First-principles data

AgTeSe2 (Pmn21) by r2SCAN+rVV10 → electron occupation of the 4d subshell per silver atom 9.8, DOS-weighted average of E − E_F over occupied Ag 4d states -3.53 eV, electron occupation of the 5s subshell per tellurium atom 1.9, DOS-weighted average of E − E_F over occupied Te 5s states -11.57 eV, electron occupation of the 5p subshell per tellurium atom 3.6, DOS-weighted average of E − E_F over occupied Te 5p states -3.62 eV
BaRh2GeAs (I4mm) by PBEsol → elastic constant C33 85.03 GPa, elastic constant C44 39.38 GPa, ν_H 0.268, v_L (polycrystal) 4.189 km/s, transverse sound velocity v_t of the polycrystalline aggregate 2.359 km/s, Debye characteristic temperature from elastic data 284.1 K
sulvanite-type Cu3NbTe4, temperature: 900, bands: hse06, carriers: electrons, doping: 19 by phonons at Γ and the response to a field (r2SCAN) → static dielectric constant used in AMSET 9.3, ħω_po 17 meV
Ca5PdGa2 (I4/mcm) by r2SCAN → ħω_p (intraband, unscreened) 2.33 eV, smallest eigenvalue of the unscreened plasma frequency tensor 2.27 eV, lowest plasmon excitation energy 10.64 eV, localised surface plasmon Q factor (−ε_1/ε_2) for 633 nm light 0.58, solar-weighted absorptance of an optically thick sample 39 %, fraction of daylight transmitted by a 10-nm-thick film 36 %
Li7Nb8O24 (P1) by r2SCAN → opposite-spin valence band edge below the VBM 0.01 eV, opposite-spin CBM relative to the overall CBM 2.62 eV
AlSbO3 (R-3) by r2SCAN+rVV10 → valence-band separation E_v1 − E_v2 1.13 eV
CsH2SI (Pmma) by r2SCAN+SOC → computed min. direct gap 4.079 eV
AlSb, +1.5% shear strain between [110] and [001] by PBEsol → elastic strain energy 0.764 meV/atom, shear stress 0.558 GPa
Hf2Pd2GaBi (I-42d) by r2SCAN → cell volume per atom 20.8 Å^3/atom
Bi2MgO4 (C2/m) by r2SCAN → rms displacement of O along the a axis at 298 K 0.097 angstrom, rms vibrational amplitude of O in the b direction at 298 K 0.093 angstrom, O c-axis RMS displacement at 298 K 0.091 angstrom
La2Y2Rh3 (I213) by phonons alone in r2SCAN, at 300 K → electronic mean free path ℓ at T = 300 K from r²SCAN, with any spin–orbit coupling correction included 2.3 nm, resistivity due to phonon scattering at 300 K, calculated with the r2SCAN functional and any correction for spin-orbit interaction 131.47 μΩ cm
SrHgGeS4 (Ama2) by r2SCAN+rVV10 → d_NN(Ge–S) 2.19 angstrom, d_NN(Hg–S) 2.43 angstrom, d_NN(Sr–S) 3.03 angstrom
trigonal tellurium(10-10) with a hexagonal potassium bismuthide (10-10) overlayer by r2SCAN+rVV10 with HSE06 band edges → VBO (K3Bi relative to Te) 0.35 eV
AgHgS (C2/m) by r2SCAN+rVV10 → d_NN(Ag–S) 2.39 angstrom, d_NN(Hg–S) 2.44 angstrom
AuAg8In3 (P3m1), neutral In-on-Ag antisite (site 3 of 8), 48-atom cell, from the pure elements by HSE06 (remark: doubtful: it includes the strain energy of another functional's geometry) → energy of formation -0.37 eV
Ca3AlSb3 (Pnma) by HSE06 → total magnetic moment per atom 0.00 μB per atom
Hg2Cd2ZnSe5 (I-4m2), (001) surface plane by r2SCAN (remark: may be polar) → surface energy per unit area 1.19 J m-2
PrCuPb (P63/mmc) by HSE06 → intrinsic electron or hole concentration at 300 K 7.5e+20 cm^-3, intrinsic electron or hole concentration at 600 K 7.9e+20 cm^-3, intrinsic electron or hole concentration at 900 K 8.7e+20 cm^-3
TiMnTe4 (P-3m1) by MS-B86bl → total magnetic moment per atom 0.51 μB per atom
Li2PbPdCl8 (P-1) by r2SCAN+rVV10 → occupied Cl 3p band centre relative to the VBM -1.91 eV
FeCo3B4 (Pm) by r2SCAN → incompressibility 294 GPa
La4PtAu (P21/m) by r2SCAN → ΔE_f -0.74 eV per atom
PtLi2In (P4/mmm) by MACE-MPA-0 (machine-learned potential) → lowest zone-center optical phonon frequency (negative if imaginary) 81.40 cm^-1
AgFe2F8 (C2/m) by HSE06 → computed energy gap 2.85 eV
chalcopyrite ZnSiAs2 (I-42d), (101) surface by r2SCAN+rVV10 → surface energy per unit area 0.99 J m-2
Ca5YAu6 (Immm) by r2SCAN → lightness (L*) 72, a* (CIELAB colour) 23, CIELAB b* 4, chroma (C*_ab) 23
Sr2Ag6Ga3 (R-3c) by r2SCAN → hyperbolic spectral bandwidth Δ(ħω) 0.00 eV, interband ε_2 averaged over 800–2500 nm 48
BaYIn (P4/nmm) by r2SCAN → electron occupation of the 5p subshell per barium atom 6.0, DOS-weighted average of E − E_F over occupied Ba 5p states -14.40 eV, electron occupation of the 4d subshell per yttrium atom 1.9, DOS-weighted average of E − E_F over occupied Y 4d states -1.42 eV, electron occupation of the 5s subshell per indium atom 1.4, DOS-weighted average of E − E_F over occupied In 5s states -5.30 eV
MgAgAl2 (Cmcm) by r2SCAN → second-order elastic constant C11 135 GPa, second-order elastic constant C12 33.3 GPa, second-order elastic constant C13 68.5 GPa, second-order elastic constant C22 153 GPa, second-order elastic constant C23 58.8 GPa, second-order elastic constant C33 111 GPa
Sr2Ag2SeSF2 (P4mm) by r2SCAN → longitudinal piezoelectric e constant maximised over direction 0.09 C/m2, largest longitudinal piezoelectric charge coefficient 1.2 pC/N, maximum shear piezoelectric response d_shear 2.8 pC/N, hydrostatic piezoelectric strain coefficient (magnitude) 0.5 pC/N, maximum longitudinal g coefficient 7.8 mV m/N, maximum k_t² 0.1 %
CaYRhPd (F-43m), neutral Rh vacancy, Rh-rich by r2SCAN → formation energy before geometry optimization 1.36 eV, change in total magnetization 0.0 Bohr magnetons
CaLa2B10O19 (C2) by r2SCAN → average on-site harmonic force constant for calcium 138 N/m, average on-site harmonic force constant for lanthanum 189 N/m, average on-site harmonic force constant for boron 579 N/m, average on-site harmonic force constant for oxygen 409 N/m